First-principles data

Task: estimate the r2SCAN result for Pt2MgSe6 (C2/m) (spin polarisation off).
Answer: heat of formation -0.52 eV/atom

Task: estimate the PBEsol result for Hg2CdMgSe4 (I-42m).
Answer: lowest optical-branch frequency at the BZ center (negative for an imaginary mode) 23.24 cm⁻¹